Nb2CAs MAX phase [No. 194]; rVV10; unit cell volume (Z = 2): 118.6 Å³
hafnium ditelluride [No. 164]; PBE+rVV10L; unit cell volume: 89.96 Å³; number of atoms in the cell: 3
Cu2SiSe3 [No. 36]; PBEsol; unit cell volume (Z = 4): 486.1 Å³
MoCo intermetallic [No. 166]; r²SCAN (remark: not the ground state); unit cell volume (hexagonal axes, 6 atoms): 81.45 Å³; volume per atom: 13.57 Å³
brookite (titanium dioxide); rigid-ion Morse (force field); unit cell volume (Z = 8): 259.5 Å³
germanium selenide [No. 9]; optB86b-vdW; unit cell volume (64 atoms): 1530 Å³
GeHF3 [No. 160]; rev-vdW-DF2; unit cell volume (hexagonal axes, Z = 3): 228.0 Å³
Pb2SeTe [No. 12]; PBEsol; unit cell volume: 493.0 Å³; number of atoms in the cell: 16
cesium silver yttrium chloride CsAg2YCl6 [No. 146]; r2SCAN+rVV10; unit cell volume (hexagonal axes): 829.5 Å³; number of atoms in the cell: 30
cesium rubidium copper selenide CsRbCu2Se2 [No. 11]; r2SCAN+rVV10; unit cell volume (12 atoms): 402.4 Å³; volume per atom: 33.53 Å³
lithium titanium vanadium oxide Li4Ti2V3O10 [No. 2]; r2SCAN+U; unit cell volume (19 atoms): 182.4 Å³
HgCH4 [No. 11]; r2SCAN+D4; unit cell volume (Z = 2): 155.0 Å³
KO4Br [No. 88]; PET-OMAD-S (machine-learned potential); unit cell volume (Z = 4): 398.4 Å³; volume per atom: 16.60 Å³
Ga3AlBSb5 [R3m]; PBEsol; unit cell volume (hexagonal axes): 794.4 Å³; number of formula units Z: 3
magnesium beryllium sulfide Mg2BeS3 [No. 9]; PET-OMat-S+D3(BJ) (machine-learned potential); unit cell volume: 458.6 Å³; number of formula units Z: 4; volume per atom: 19.11 Å³
V10Os [C2/m]; HSE06; unit cell volume: 286.9 Å³; number of formula units Z: 2